DFT (r2SCAN) run on AlRu₈ (I4/mmm, no. 139) finished: formation energy from the elements = 0.28 eV/atom
r2SCAN with spin–orbit coupling run on Ca2Ga2O5 (Ima2), holes finished: highest power factor normalised by the relaxation time at 300 K = 12 ×10¹⁰ W/(m K² s), highest power factor normalised by the relaxation time at 600 K = 24 ×10¹⁰ W/(m K² s), highest power factor normalised by the relaxation time at 900 K = 33 ×10¹⁰ W/(m K² s)
DFT (r2SCAN) run on BaFe₂N₂ (C2/c, no. 15) finished: magnetic moment = 0.00 μB per atom
hybrid DFT (HSE06) run on O₃Pb₂ (R3̄, no. 148) finished: clamped-ion dielectric permittivity ε(∞) = 4.99, n = 2.23, Δn = 0.168, normal-incidence reflectance below the band gap = 0.146, clamped-ion polarisability = 12.1 Å³ per formula unit
r2SCAN+rVV10 with HSE06 band edges run on GeO₄Pd (C2/m, no. 12), substitutional F impurity at the O site (FO), Wyckoff position 4i (0.11, 0, 0.38) (remark: further charges may be stable) finished: zero-phonon line for hole capture in charge state 0 = 2.03 eV, relaxation energy E_rel (hole capture, initial charge 0) = 0.81 eV, mean phonon energy E_ph for capture of a hole by the 0 charge state = 49 meV, lower bound on the electron–phonon coupling strength (Huang–Rhys S) for hole capture at defect charge 0 = 16.5, classical hole capture barrier (q = 0) = 0.46 eV, free-to-bound emission peak (radiative hole capture, initial q = 0) = 1.22 eV
DFT (r2SCAN) run on Al₂Zr₃ (P4/mbm, no. 127) finished: plasma energy ħω_p = 4.22 eV, root mean square (RMS) electron velocity on the Fermi surface = 3.70 ×10⁵ m/s, product of electrical resistivity ρ and carrier mean free path λ = 11.0 ×10⁻¹⁶ Ω m², smallest principal plasma frequency = 2.84 eV, maximum plasma energy ħω_p = 6.12 eV, ρλ along the most favorable axis = 5.68 ×10⁻¹⁶ Ω m²
r2SCAN+rVV10 run on Ba₂HfMnSe₅ (Cmc2₁, no. 36) finished: elastic modulus c11 = 91.4 GPa, elastic modulus c12 = 26.5 GPa, elastic modulus c13 = 33.2 GPa, elastic modulus c22 = 56.4 GPa, elastic modulus c23 = 31.8 GPa, elastic modulus c33 = 62.0 GPa
r2SCAN shifted to the HSE06 gap run on GeMg₆Pb₂ (Immm, no. 71) finished: calculated absorption edge offset above E_g = 0.91 eV, E_onset (direct absorption, α = 10/μm) = 1.75 eV, coefficient of direct absorption for 589 nm light = 33 per μm, ideal solar conversion efficiency of a 0.5 micron thick PV cell without phonon-assisted absorption = 1.9 %
r2SCANh run on ZnAlSbTe (Pmn21) finished: calculated minimum direct band gap = 2.34 eV, calculated band gap including spin-orbit coupling = 2.10 eV, mass density = 4.91 g cm⁻³, energy relative to the most stable decomposition products = 11 meV atom⁻¹
DFT (LDA) run on HfS₆Ti₂ (P3̄1m, no. 162) finished: lowest ω_opt(Γ) (< 0 if imaginary) = 85.91 cm⁻¹
DFT (r2SCAN) run on CoRhV₆ (Pm3̄, no. 200) finished: volume per atom = 12.9 A^3/atom
DFT (r2SCAN) run on CoZn₁₃/β-Ga₂O₃(001) finished: interface energy = 1.29 J m-2
r2SCAN+U and HSE06 run on FO₅V₃ (Pmn2₁, no. 31) finished: frequency of the strongest IR mode = 516 cm⁻¹, highest infrared intensity among the vibrational modes = 1609 km/mol, sum of infrared (IR) band intensities = 12199 km/mol, largest ω_LO among the polar modes = 827 cm⁻¹
r2SCAN+rVV10 run on C8H8CdN6S2 (P21/c) finished: EFG V_zz (Cd) = 13.3 ×10²¹ V/m², η_Q(Cd) = 0.84, EFG V_zz (S) = 21.1 ×10²¹ V/m², η_Q(S) = 0.14, absolute value of the nuclear quadrupole coupling constant of sulfur = 35.4 MHz, S NQR frequency ν_NQR (highest line) = 17.8 MHz
r2SCAN+U run on BiCr₂FeO₈ (C2/m, no. 12) finished: shortest Cr–O distance = 1.81 Å, shortest Fe–O distance = 1.97 Å, shortest Bi–O distance = 2.08 Å
DFT (r2SCAN) run on Ca2PtZn2 (C2/m) finished: plasma energy ħω_p = 3.55 eV, root mean square (RMS) electron velocity on the Fermi surface = 4.54 ×10⁵ m/s, product of electrical resistivity ρ and carrier mean free path λ = 19.9 ×10⁻¹⁶ Ω m², smallest principal plasma frequency = 3.02 eV, maximum plasma energy ħω_p = 4.22 eV, ρλ along the most favorable axis = 15.0 ×10⁻¹⁶ Ω m²